Calculated properties

According to PET-OMat-S (machine-learned potential), NaLa2TlSe2S2 in P2/m, monoclinic has a volume of the unit cell (8 atoms) of 239.1 Å³ and a volume per atom of 29.89 Å³.
At the r2SCAN+D3(BJ)-ATM level, Mg3CdSTe3 in R3m, rhombohedral shows a volume of the unit cell (hexagonal axes) of 735.6 Å³ and a number of formula units Z of 3.
According to MACE-MPA-0 (machine-learned potential), Ta2NbWCu2 in Cmmm has a volume of the unit cell (12 atoms) of 189.1 Å³ and a volume per atom of 15.76 Å³.
According to r2SCAN, WRh2Cu in I4/mmm has a volume of the unit cell of 109.1 Å³ and a number of formula units Z of 2.
According to PBEsol, NaGdO2 in R-3m, rhombohedral has a volume of the unit cell (hexagonal axes) of 170.3 Å³, a number of atoms in the cell of 12 and a volume per atom of 14.19 Å³.
At the rSCAN level, TaBGe2 in P3m1 shows a volume of the unit cell of 68.61 Å³ and a number of atoms in the cell of 4.
According to HSE12s, YTiNi in Pnma, orthorhombic has a volume of the unit cell (12 atoms) of 228.7 Å³.
According to rSCAN, BaSrSTe in R3m, rhombohedral has a volume of the unit cell (hexagonal axes) of 422.0 Å³ and a number of formula units Z of 3.
At the r2SCAN level, Ca3Y3Ge4 in Amm2, orthorhombic shows a volume of the unit cell (Z = 2) of 504.2 Å³.
At the HSE06 level, Sr2ZrPbO6 in R3, rhombohedral shows a volume of the unit cell (hexagonal axes) of 425.8 Å³ and a number of formula units Z of 3.
According to r2SCAN, Er5Ni2Ru4Sn4Si4Te2 in I4/mmm has a volume of the unit cell (Z = 2) of 837.5 Å³ and a volume per atom of 19.94 Å³.
At the PET-OMat-S+D3(BJ) (machine-learned potential) level, Bi3As5Te6 in Pm, monoclinic shows a volume of the unit cell of 399.0 Å³, a number of formula units Z of 1 and a volume per atom of 28.50 Å³.
At the r2SCAN level, Fe5Co3 in I4/mmm, tetragonal shows a volume of the unit cell (Z = 2) of 182.2 Å³.
At the HSE06 level, SbGaO3 in Cm, monoclinic shows a volume of the unit cell (Z = 2) of 132.1 Å³.
According to r2SCAN+D3(BJ), Au2Bi2O2SSe in P4mm, tetragonal has a volume of the unit cell (8 atoms) of 145.0 Å³.
According to WC, Pd (palladium) in Fd-3m, cubic has a volume of the unit cell of 373.7 Å³ and a number of atoms in the cell of 24.
At the r2SCAN level, TiNi6Al in P4/mmm, tetragonal shows a volume of the unit cell (8 atoms) of 89.28 Å³.
According to r2SCAN, Ti2TaN3 in Immm, orthorhombic has a volume of the unit cell (12 atoms) of 118.7 Å³.
At the HSE06 level, wurtzite boron phosphide shows a volume of the unit cell of 46.32 Å³, a number of atoms in the cell of 4 and a volume per atom of 11.58 Å³.
According to r2SCAN, NaCaN in F-43m has a volume of the unit cell (Z = 4) of 194.4 Å³.
At the r2SCAN level, Y2Ni2Au in Cmmm, orthorhombic shows a volume of the unit cell (Z = 2) of 190.2 Å³.
According to r2SCAN+rVV10, Y4ScN5 in C2/m, monoclinic has a volume of the unit cell (20 atoms) of 278.6 Å³.
According to r2SCAN, Hf2NbGa2 in P4/mbm, tetragonal has a volume of the unit cell of 183.0 Å³ and a number of formula units Z of 2.
At the PBEsol level, AgCuO4 in Amm2, orthorhombic shows a volume of the unit cell of 125.1 Å³, a number of formula units Z of 2 and a volume per atom of 10.42 Å³.
At the r2SCANh level, LaAgO2 in R-3m, rhombohedral shows a volume of the unit cell (hexagonal axes) of 232.7 Å³ and a number of formula units Z of 3.
At the r2SCAN level, Ca4PdAl3 in Pmm2, orthorhombic shows a volume of the unit cell of 216.3 Å³ and a number of formula units Z of 1.
According to PBEsol+D3, Rb2SBr6 in Fm-3m has a volume of the unit cell of 1040 Å³ and a number of formula units Z of 4.
At the PBE level, galena (PbS) in Fm-3m shows a volume of the unit cell of 216.1 Å³ and a number of formula units Z of 4.
According to r2SCAN, Au6Sn3Bi in Cmc21, orthorhombic has a volume of the unit cell of 918.5 Å³ and a number of formula units Z of 4.
According to r2SCAN, Ni3Si2 in Pmma, orthorhombic has a volume of the unit cell of 115.4 Å³, a number of atoms in the cell of 10 and a volume per atom of 11.54 Å³.
At the r2SCAN+rVV10 level, YBr3(ClO2)2 in P2/c, monoclinic shows a volume of the unit cell of 415.0 Å³ and a number of atoms in the cell of 20.
At the SevenNet-0 (machine-learned potential) level, TaNbW2 in P2/m, monoclinic shows a volume of the unit cell (4 atoms) of 68.51 Å³.